ordered Ba2CaSn0.5Ge0.5Te4 (C2/m, #12), +1.5% shear deformation between [001] and [010] by DFT (LDA) (remark: doubtful) → electron effective mass 0.26 m_e
Cs5RbCl6 (C2/m) by r2SCAN+rVV10 → electron effective mass 0.42 m_e
HgSrBa2O4 (P2/m, #10) by DFT (LDA) → electron effective mass 0.36 m_e
CaSF (Cmce, #64) by DFT (r2SCAN) → electron effective mass 0.62 m_e
InKP (C2/m, #12) by r2SCAN+rVV10 → electron effective mass 0.39 m_e
manganese(IV) oxide (P42/m, #84) by r2SCAN+U → electron effective mass 2.10 m_e
Fe5Nb(PO4)6 (P1) by r2SCAN+U → electron effective mass 21.00 m_e
In2SeS2 (I41md, #109) by r2SCAN+rVV10 → electron effective mass 0.28 m_e